Calculated properties

Ba3CaPb2O6 (space group P-3m1)
functional: DFT (r2SCAN)
mean atomic volume: 20 A^3/atom

triclinic MgMnO<sub>5</sub>Si (space group P-1)
functional: r2SCAN+U
single-axis rms displacement u<sub>rms</sub> (Mg, 0 K): 0.061 angstrom
single-axis rms displacement u<sub>rms</sub> (Mn, 0 K): 0.034 angstrom
single-axis rms displacement u<sub>rms</sub> (Si, 0 K): 0.039 angstrom
single-axis rms displacement u<sub>rms</sub> (O, 0 K): 0.053 angstrom